* CaPd10P3 in Fm-3m: r²SCAN CIELAB lightness L* 78, a* 4, CIELAB yellow-blue coordinate b* 8, chroma in the CIE L*a*b* colour space 9
* Sc3Ir2CuAl3 in P-62m, hexagonal: r²SCAN CIELAB lightness L* 79, a* 5, CIELAB yellow-blue coordinate b* -1, chroma in the CIE L*a*b* colour space 6
* Sc4Zn2Ga5 in P2/m, monoclinic: r²SCAN CIELAB lightness L* 75, a* 1, CIELAB yellow-blue coordinate b* -1, chroma in the CIE L*a*b* colour space 1
* Sr5Ge3 in I4/mcm, tetragonal: r²SCAN CIELAB lightness L* 74, a* -4, CIELAB yellow-blue coordinate b* -4, chroma in the CIE L*a*b* colour space 6
* Sc2Rh3Ir3 in Pmmm, orthorhombic: r²SCAN CIELAB lightness L* 88, a* -4, CIELAB yellow-blue coordinate b* 17, chroma in the CIE L*a*b* colour space 17
* Y2PtGa8 in P4/mmm: r²SCAN CIELAB lightness L* 83, a* 1, CIELAB yellow-blue coordinate b* -2, chroma in the CIE L*a*b* colour space 2
* Y2Ni2Ag in Cmmm, orthorhombic: r²SCAN CIELAB lightness L* 80, a* -1, CIELAB yellow-blue coordinate b* 5, chroma in the CIE L*a*b* colour space 5
* YScIr2 in P4/mmm: r²SCAN CIELAB lightness L* 78, a* 6, CIELAB yellow-blue coordinate b* 23, chroma in the CIE L*a*b* colour space 24